DFT results

Formula  Symmetry  Theory  Result  experiment
rhombohedral Sn<sub>3</sub>VBr<sub>8</sub>  R-3m, #166  r²SCAN+U+rVV10  distance to the next valence band of its spin 0.02 eV  -
Ca6Pt5Au  Immm  DFT-r2SCAN  absorption of a small sphere in water (400 to 700 nm) 28 μm²/μm³; absorption of a small sphere in water (700 to 1350 nm) 3.1 μm²/μm³  -
NaGdF4  I41/amd  r²SCAN shifted to the HSE06 gap  refractive index at long wavelengths 1.47; electronic permittivity 2.16; refractive index at 589 nm 1.48; birefringence at long wavelengths 0.007; birefringence at 589 nm 0.007; Abbe number 110  NaGdF4 (hexagonal, P-6): refractive index 1.507 (along c)
hexagonal LaRh<sub>3</sub>PtB  P6/mmm, #191  DFT-r2SCAN  reflectance (450 nm) 55 %; reflectance (550 nm) 58 %; reflectance (633 nm) 56 %; reflectance (650 nm) 56 %  -
rhombohedral RbNpF<sub>6</sub>  R-3, #148  DFT-r2SCAN  nearest neighbours (Np–F) 2.07 Å; nearest neighbours (Rb–F) 2.95 Å  -
tetragonal Sr<sub>4</sub>Zn  I4/mmm, #139  DFT-r2SCAN  elastic constant (C11) 34.0 GPa; elastic constant (C12) 3.3 GPa; elastic constant (C13) 10.1 GPa; elastic constant (C33) 28.2 GPa; elastic constant (C44) 10.2 GPa; elastic constant (C66) 5.8 GPa  -
monoclinic Y<sub>3</sub>Zr<sub>2</sub>NbN<sub>6</sub>  C2/m, #12  DFT-r2SCAN  width of hyperbolic range 0.00 eV; mean interband ε2 from 800 to 2500 nm 26  -
rhombohedral K<sub>4</sub>RuH<sub>6</sub>  R-3c, #167  r²SCAN shifted to the HSE06 gap  refractive index at 589 nm (across c) 1.86; refractive index at 589 nm (along c) 1.87  -